rVV10 predicts that CS2 (P42/mnm) (at 0.5 GPa) has a wavenumber of the lowest-lying optical phonon at the Brillouin zone centre (negative if imaginary) of 63.36 cm⁻¹.

MACE-MPA-0 (machine-learned potential) gives Ni2Ru3 (R-3m) a wavenumber of the lowest-lying optical phonon at the Brillouin zone centre (negative if imaginary) of 69.49 cm⁻¹.

r²SCAN gives SrTe2 (C2/c) a wavenumber of the lowest-lying optical phonon at the Brillouin zone centre (negative if imaginary) of 37.92 cm⁻¹, a lattice thermal conductivity (κxx + κyy + κzz)/3 at 300 K of 0.961 W/m-K and an average κL at 300 K (isotopically pure) of 0.964 W/m-K.

r2SCAN+D3(BJ)-ATM predicts that LaZrTaO6 (P-31c) has a wavenumber of the lowest-lying optical phonon at the Brillouin zone centre (negative if imaginary) of 71.16 cm⁻¹, a one-third of the trace of the high-frequency dielectric tensor of 4.198, a n_avg (long-wavelength limit, mean over directions) of 2.049 and a birefringence Δn (ne − no) of -0.175.

SevenNet-l3i5 (machine-learned potential) gives Ta4NbN5 (P-6m2) a wavenumber of the lowest-lying optical phonon at the Brillouin zone centre (negative if imaginary) of 74.57 cm⁻¹.

GGA-PBEsol gives La2GaSn (Amm2) a wavenumber of the lowest-lying optical phonon at the Brillouin zone centre (negative if imaginary) of 75.28 cm⁻¹, an electron-phonon coupling parameter of 0.466 and a conduction-electron mean free path at 300 K of 2.518 nm.

SevenNet-0 (machine-learned potential) predicts that HfNbInC (P-3m1) has a wavenumber of the lowest-lying optical phonon at the Brillouin zone centre (negative if imaginary) of 35.34 cm⁻¹.

GAM gives stannite Cu2HgSnSe4 (+4.5% shear strain between [001] and [110]) a wavenumber of the lowest-lying optical phonon at the Brillouin zone centre (negative if imaginary) of 38.46 cm⁻¹.

GGA-PBEsol gives BaAg2Sn (R-3m) a wavenumber of the lowest-lying optical phonon at the Brillouin zone centre (negative if imaginary) of 36.89 cm⁻¹, a phonon contribution to the basal-plane electrical resistivity at 300 K of 28.04 μΩ-cm, a c-axis electron-phonon resistivity at 300 K of 111.6 μΩ-cm, an electron-phonon coupling parameter of 0.603 and a conduction-electron mean free path at 300 K of 5.956 nm.

GGA-PBEsol gives SrCa2As2 (P-3m1) (+2.4% biaxial strain in the (0001) plane, other dimensions held) a wavenumber of the lowest-lying optical phonon at the Brillouin zone centre (negative if imaginary) of 90.40 cm⁻¹, a one-third of the trace of the high-frequency dielectric tensor of 7.557, a n_avg (long-wavelength limit, mean over directions) of 2.749 and a birefringence Δn (ne − no) of 0.121.

r2SCAN+D3(BJ) gives AlCl3 (R-3) a wavenumber of the lowest-lying optical phonon at the Brillouin zone centre (negative if imaginary) of 120.9 cm⁻¹.

GGA-PBEsol gives Hf4Au4InGa3 (P-43m) (at 4 GPa) a wavenumber of the lowest-lying optical phonon at the Brillouin zone centre (negative if imaginary) of 82.61 cm⁻¹.

GGA-PBEsol gives B2 RuAl (+0.75% biaxial strain in the (110) plane) a wavenumber of the lowest-lying optical phonon at the Brillouin zone centre (negative if imaginary) of 306.3 cm⁻¹.

HSE gives Ru2NiAl3 (P-3m1) a wavenumber of the lowest-lying optical phonon at the Brillouin zone centre (negative if imaginary) of 204.9 cm⁻¹.

PET-OMat-S (machine-learned potential) gives TaPdS2 (P-6m2) a wavenumber of the lowest-lying optical phonon at the Brillouin zone centre (negative if imaginary) of 73.19 cm⁻¹.

r²SCAN predicts that Mg4TaNbN6 (Cm) (at 5 GPa) has a wavenumber of the lowest-lying optical phonon at the Brillouin zone centre (negative if imaginary) of 126.1 cm⁻¹, a one-third of the trace of the high-frequency dielectric tensor of 5.864 and a n_avg (long-wavelength limit, mean over directions) of 2.421.